| crystal | symmetry | functional | result |
|---|---|---|---|
| triclinic AgH$_2$As$_3$O$_9$ | P-1, #2 | DFT (r2SCAN) | cell volume (Z = 2) 356.7 Å³ |
| orthorhombic CrRuP | Pnma, #62 | DFT (r2SCAN) | cell volume (Z = 4) 160.2 Å³; volume per atom 13.35 Å³ |
| monoclinic SrTeF$_6$ | P2$_1$/c, #14 | DFT (r2SCAN) | cell volume (32 atoms) 498.2 Å³ |
| tetragonal NaLi$_2$Ti$_4$O$_8$ | P-4m2, #115 | DFT (r2SCAN) | cell volume (Z = 1) 144.6 Å³ |
| rhombohedral BaIrIn$_2$ | R3m, #160 | DFT (PBEsol) | cell volume (hexagonal axes, 12 atoms) 330.5 Å³ |
| orthorhombic BaPtGaSn$_2$ | Imm2, #44 | MACE-MPA-0 (machine-learned potential) | cell volume 261.4 Å³; number of formula units Z 2 |
| rhombohedral In$_4$Al$_4$NAs$_7$ | R3m, #160 | DFT (r2SCAN) | cell volume (hexagonal axes) 1144 Å³; number of atoms in the cell 48; volume per atom 23.83 Å³ |
| rhombohedral PbB$_2$SnO$_6$ | R-3, #148 | DFT (PBEsol) | cell volume (hexagonal axes, Z = 3) 362.6 Å³ |